{"formula": "NbMoPt14", "sg": "P4/mmm", "xc": "r2SCAN", "cell volume V [Å³]": 245.8, "number of atoms in the cell": 16}
{"formula": "cubic chromium nitride", "xc": "PBE", "remark": "not the ground state", "unit cell volume [Å³]": 71.48, "number of atoms in the cell": 8}
{"formula": "CaRuIrSi2", "sg": "I-4m2", "xc": "r2SCAN+SOC", "conventional cell volume [Å³]": 167.7, "number of atoms in the cell": 10}
{"formula": "HgMg3S3Se", "sg": "No. 8", "xc": "PET-MAD-S 1.6 (machine-learned potential)", "unit cell volume [Å³]": 390.6, "number of formula units Z": 2}
{"formula": "MgScAgTl", "sg": "F-43m", "xc": "LDA", "unit-cell volume [Å³]": 307.8, "number of atoms in the cell": 16}
{"formula": "V3RuNi3Si5", "sg": "R3m", "xc": "PBEsol", "unit cell volume (hexagonal axes, 36 atoms) [Å³]": 494.1, "volume per atom [Å³]": 13.72}
{"formula": "Al7AsInN5P2", "sg": "No. 6", "xc": "TM", "conventional cell volume [Å³]": 229.6, "number of formula units Z": 1}
{"formula": "Ba2NiPtO6", "sg": "P-3m1", "xc": "r2SCAN+U", "unit-cell volume [Å³]": 143.1, "number of atoms in the cell": 10, "volume per atom [Å³]": 14.31}
{"formula": "AuLiMgSn", "sg": "No. 216", "xc": "PBE", "cell volume V [Å³]": 306.1, "number of atoms in the cell": 16, "volume per atom [Å³]": 19.13}
{"formula": "AsFeTa", "sg": "No. 189", "xc": "PET-OMat-S (machine-learned potential)", "unit cell volume [Å³]": 126.7, "number of atoms in the cell": 9}
{"formula": "CrO4Ti", "sg": "No. 65", "xc": "PBE", "conventional cell volume [Å³]": 122.4, "number of atoms in the cell": 12, "volume per atom [Å³]": 10.20}
{"formula": "Cu3Pt3S8", "sg": "R-3m", "xc": "r2SCAN", "unit cell volume (hexagonal axes, Z = 3) [Å³]": 758.5}